According to r²SCAN+rVV10, Ta2MoSe2S4 (space group P3m1) has an absolute local spin moment on Ta including SOC of 0.27 μ_B and a net μ_spin (SOC) of 1.23 μB per formula unit.

At the r²SCAN+rVV10 shifted to the HSE06 gap level, RbLiPaS3 (space group Cmcm) shows a static index of refraction (electronic only) of 2.10, a high-frequency dielectric constant of 4.40, an optical constant n at 589 nm of 2.19, a long-wavelength birefringence of 0.170, a double refraction for 589 nm light of 0.207 and a lowest photon energy with direct absorption coefficient α_dir ≥ 1 μm⁻¹ of 2.37 eV.

At the r²SCAN+U level, Sm2MnTiO6 (space group P2_1/c) shows an effective electron mass in the b direction of 1.6 m₀, a me* (19° from [001]) of 3.4 m₀ and a CB effective mass me* at 19° from the a* direction of 4.8 m₀.

At the DFT-r2SCAN level, La4RuPt (space group C2/c) shows a B0 of 28 GPa.